{"formula": "Cs3AtO4", "sg": "Imm2, no. 44", "xc": "r2SCAN+rVV10 shifted to the HSE06 gap", "refractive index in the long-wavelength limit": 1.86, "electronic dielectric constant": 3.45, "n(589 nm)": 1.91, "optical anisotropy Δn in the long-wavelength limit": 0.147, "birefringence value (Δn) at λ = 589 nm": 0.174, "Vd": 20}
{"formula": "C9H12N2O3", "sg": "P-1, no. 2", "xc": "r2SCAN+rVV10 shifted to the HSE06 gap", "refractive index in the long-wavelength limit": 1.71, "electronic dielectric constant": 2.93, "n(589 nm)": 1.75, "optical anisotropy Δn in the long-wavelength limit": 0.243, "birefringence value (Δn) at λ = 589 nm": 0.290, "Vd": 25}
{"formula": "Sr2CrPaS6", "sg": "P21/c, no. 14", "xc": "r2SCAN shifted to the HSE06 gap", "refractive index in the long-wavelength limit": 2.64, "electronic dielectric constant": 6.94, "n(589 nm)": 2.95, "optical anisotropy Δn in the long-wavelength limit": 0.034, "birefringence value (Δn) at λ = 589 nm": 0.051, "direct optical absorption onset E_onset at 1 μm⁻¹ [eV]": 2.60}
{"formula": "RbGeCl5", "sg": "Imm2, no. 44", "xc": "r2SCAN+rVV10 shifted to the HSE06 gap", "refractive index in the long-wavelength limit": 1.64, "electronic dielectric constant": 2.69, "n(589 nm)": 1.67, "optical anisotropy Δn in the long-wavelength limit": 0.059, "birefringence value (Δn) at λ = 589 nm": 0.069, "Vd": 33}